Calculated properties

We ran HSE on RhBiO₃ (Cmcm) and found that its unit-cell volume (20 atoms) is 241.2 Å³ and its volume per atom is 12.06 Å³.

When VAlNaO₄ (Cmc2₁) is calculated with r²SCAN, the unit cell volume is 263.8 Å³, the number of atoms in the cell is 28 and the volume per atom is 9.420 Å³.

We ran SevenNet-l3i5 (machine-learned potential) on HgGa2O2Se2 (P1) and found that its unit cell volume is 147.4 Å³ and its number of atoms in the cell is 7.

When ReTaB₃ (Cmcm) is calculated with GGA-PBE, the unit cell volume (Z = 4) is 193.0 Å³.

When Sc₄CSe (C2/c) is calculated with r²SCAN, the conventional cell volume (24 atoms) is 483.4 Å³.

We ran PET-OMat-S (machine-learned potential) on ScB₂N₃ (P3m1) and found that its cell volume V (12 atoms) is 101.6 Å³ and its volume per atom is 8.467 Å³.

When B₃AlP₃As (Pmm2) is calculated with PET-OMat-S (machine-learned potential), the volume of the unit cell (8 atoms) is 114.0 Å³ and the volume per atom is 14.25 Å³.

We ran HSE06+D3(BJ) on Sn₂TeSe₄S₂ (C2) and found that its volume of the conventional unit cell (Z = 2) is 436.3 Å³.

We ran r²SCAN+rVV10 on Sn₂TeSe₂ (R-3m) and found that its unit cell volume (hexagonal axes) is 415.8 Å³ and its number of atoms in the cell is 15.

When La4PAsSb2 (P2/m) is calculated with HISS+SOC, the unit cell volume is 253.2 Å³ and the number of formula units Z is 1.

We ran SevenNet-0 (machine-learned potential) on Bi₂Mg₂Yb (P-3m1) and found that its volume of the conventional unit cell (Z = 1) is 153.9 Å³.

When BaP2O5F2 (C2) is calculated with r²SCAN, the volume of the unit cell is 348.2 Å³ and the number of atoms in the cell is 20.

We ran HSE on ZnNiAuHf (F-43m) and found that its cell volume (16 atoms) is 253.6 Å³.

We ran PET-OMat-S (machine-learned potential) on ordered CoGe₀.₂₅Si₀.₇₅ (R3) and found that its unit cell volume (hexagonal axes, 24 atoms) is 270.1 Å³.

We ran GGA-PBEsol on AlGa₃As₄ (Amm2) and found that its unit-cell volume is 368.2 Å³, its number of formula units Z is 2 and its volume per atom is 23.02 Å³.

We ran MACE-MPA-0 (machine-learned potential) on Sc4ZrNi5 (P4/mmm) and found that its unit cell volume is 162.2 Å³ and its number of formula units Z is 1.

When Fe₃Mo₂Si (P6₃/mmc) is calculated with r²SCAN, the volume of the conventional unit cell (Z = 2) is 152.4 Å³ and the volume per atom is 12.70 Å³.

We ran AM05 on Sn₃In (I-42d) and found that its conventional cell volume (16 atoms) is 433.3 Å³.

When LiNbO3-type ZnSnO3 (R3c) is calculated with r²SCAN, the conventional cell volume (hexagonal axes) is 337.2 Å³ and the number of formula units Z is 6.

When oxygen (O) (P4₂/mnm) is calculated with SCAN+rVV10, the unit cell volume (4 atoms) is 63.21 Å³ and the volume per atom is 15.80 Å³.

When MnNb₂ (P-3m1) is calculated with SevenNet-0 (machine-learned potential), the unit cell volume is 48.58 Å³ and the number of atoms in the cell is 3.

We ran r²SCAN on CoNi2Pd4Sb (P4/mmm) and found that its volume of the conventional unit cell (8 atoms) is 113.2 Å³.

We ran SevenNet-0 (machine-learned potential) on BaN₃Cl (P2₁/m) and found that its conventional cell volume is 204.2 Å³, its number of formula units Z is 2 and its volume per atom is 20.42 Å³.

When Mn₂Ta₃ (R-3m) is calculated with HSE, the cell volume (hexagonal axes, 15 atoms) is 226.9 Å³ and the volume per atom is 15.13 Å³.

When AuAg₂K₃Cl₆ (C2/m) is calculated with BEEF-vdW (remark: doubtful: it relaxed to a cell whose proportions differ from the given one's by over 8%), the volume of the unit cell is 938.0 Å³ and the number of formula units Z is 2.

We ran GGA-PBEsol on Pd₂SrP₂ (I4/mmm) and found that its unit cell volume is 171.6 Å³ and its number of atoms in the cell is 10.

When SnCd₂Se₂S₂ (Fmm2) is calculated with GGA-PBEsol, the unit-cell volume (Z = 4) is 760.5 Å³ and the volume per atom is 27.16 Å³.

When Zr₃Ta₂C₅ (P-6m2) is calculated with SevenNet-l3i5 (machine-learned potential), the cell volume V (10 atoms) is 129.3 Å³.

We ran PET-OMAD-S (machine-learned potential) on AuCu2Al (P21/m) and found that its unit cell volume is 108.9 Å³ and its number of atoms in the cell is 8.

When Al₁₂NiCr (Amm2) is calculated with r²SCAN, the volume of the unit cell is 423.6 Å³ and the number of atoms in the cell is 28.

We ran DFT-LDA on molybdenum oxide tetrachloride (MoOCl₄) (I4) and found that its cell volume (Z = 2) is 234.0 Å³.

When Al₃Pt₄Zr₂ (Cmce) is calculated with r²SCAN, the unit cell volume (36 atoms) is 597.6 Å³.